Simulation summary

Within BEEF-vdW, Rb2CdF2Cl2 (No. 139) is found to have a lowest zone-center optical phonon frequency (negative if imaginary) of 52.24 cm⁻¹.